crystal & symmetry & system & functional & remark & result \\
\hline
monoclinic SnSiSe$_{3}$ & P2$_{1}$/c, No. 14 & silicon monovacancy ($\mathrm{V_{Si}}$), under the most favorable growth conditions for the defect & r²SCAN+rVV10 with HSE06 band edges & further charges may be stable & defect formation energy of the +2 charge state for E$_{F}$ at the valence band edge 1.50 eV; defect formation energy of the +1 charge state for E$_{F}$ at the valence band edge 1.70 eV; defect formation energy of the 0 charge state for E$_{F}$ at the valence band edge 1.72 eV; defect formation energy of the -1 charge state for E$_{F}$ at the valence band edge 2.29 eV; defect formation energy of the -2 charge state for E$_{F}$ at the valence band edge 2.59 eV; defect formation energy of the -3 charge state for E$_{F}$ at the valence band edge 4.63 eV \\
rhombohedral RhScF$_{6}$ & R-3, No. 148 & substitutional oxygen impurity at the fluorine site ($\mathrm{O_{F}}$), under the most favorable growth conditions for the defect & r²SCAN with HSE06 band edges & - & defect formation energy of the 0 charge state for E$_{F}$ at the valence band edge 1.45 eV; defect formation energy of the -1 charge state for E$_{F}$ at the valence band edge 4.14 eV \\
orthorhombic SnPtSe & Pca2$_{1}$, No. 29 & substitutional phosphorus impurity at the selenium site ($\mathrm{P_{Se}}$), under the most favorable growth conditions for the defect & r²SCAN with HSE06 band edges & - & defect formation energy of the 0 charge state for E$_{F}$ at the valence band edge 1.19 eV; defect formation energy of the -1 charge state for E$_{F}$ at the valence band edge 1.20 eV \\
Zn2TeSe & P3m1 & Te vacancy, in the growth that favours it most & r²SCAN+rVV10 with HSE06 band edges & further charges may be stable & defect formation energy of the +2 charge state for E$_{F}$ at the valence band edge 0.87 eV; defect formation energy of the 0 charge state for E$_{F}$ at the valence band edge 1.68 eV; defect formation energy of the -1 charge state for E$_{F}$ at the valence band edge 3.44 eV; defect formation energy of the -2 charge state for E$_{F}$ at the valence band edge 4.72 eV \\